Computed values

formula	symmetry	system	functional	remark	result
LaSi8Zr7	Cm	-	PET-OMAD-S (machine-learned potential)	without LO-TO splitting	top optical phonon 411 cm-1
CsMnO6Os	P-31m	-	DFT (r2SCAN)	-	energy of formation -1.4 eV/atom
Ba2Ag4SnGe3	P-4m2	-	DFT (r2SCAN)	-	interband ε2 (3 eV) 10; interband ε2 (5 eV) 6.8
L12 Fe3Pt	-	(111) in-plane biaxial strain of +0.5%	PBEsol+DMFT	-	largest lasting moment of a d shell in the paramagnet 2.221 μB; largest instantaneous moment of a d shell 2.614 μB
Pb3SeTe4Zn2	R3m	-	DFT (PBEsol)	-	density of states within about 0.2 eV of the Fermi level 0.104 states/eV per atom
MgO4Ru	P2/c	-	DFT (r2SCAN)	-	rms displacement at 298 K (O, a) 0.080 Å; rms displacement at 298 K (O, b) 0.079 Å; rms displacement at 298 K (O, c) 0.075 Å
Hf2O8VZr	P-42m	-	mBEEF	-	largest spin moment on one atom 1.041 μB; median energy of the optical transitions 8.049 eV
Au4MgSc	C2/m	-	DFT (r2SCAN)	-	states at the Fermi level per eV per atom of its element (Sc 3d) 0.83; states at the Fermi level per eV per atom of its element (Au 5d) 0.047
MoS2Se2W	P-6m2	-	r2SCAN+rVV10 shifted to the HSE06 gap	-	calculated onset above band gap 0.92 eV; onset of direct absorption at 10 per μm 2.15 eV; direct absorption at 589 nm 7.8 per μm; efficiency of an ideal solar cell 0.5 μm thick by direct absorption 11.7 %
Al2Ir2MnTi2Zn	P-4m2	-	DFT (r2SCAN)	-	unscreened plasma energy of free electrons 2.90 eV; least unscreened plasma energy over polarisations 2.40 eV; lowest plasmon 18.87 eV; sunlight absorbed by an opaque piece 49 %; daylight through a 10 nm film 15 %; width of hyperbolic range 0.00 eV
AgAuLi2S4Ti	I222	-	SG4	doubtful: it includes the strain energy of another functional's geometry	energy of formation -0.8 eV/atom
Al2CaCu3	Cmcm	-	DFT (r2SCAN)	-	resistivity times mean free path along worst axis 17.7 ×10⁻¹⁶ Ω m²
BBa3O3P	P63/mmc	-	r2SCAN+SOC	-	undoped conductivity over relaxation time (a, 900 K) 0.00012 ×10¹⁸ per Ω m s; undoped conductivity over relaxation time (c, 900 K) 0.00072 ×10¹⁸ per Ω m s
Cs2AgBaBr5	Cmc21	-	r2SCAN+rVV10	-	mean Bader basin volume (Cs) 38.1 Å³; mean Bader basin volume (Ag) 24.6 Å³; mean Bader basin volume (Ba) 28.4 Å³; mean Bader basin volume (Br) 42.6 Å³
CaTiF6	Fm-3m	+2% biaxial strain in the (001) plane	r2SCANh	-	calculated band gap 6.4 eV
La3Ni3Zn	Cmcm	-	DFT (r2SCAN)	-	interband ε2 (3 eV) 14; interband ε2 (5 eV) 4.9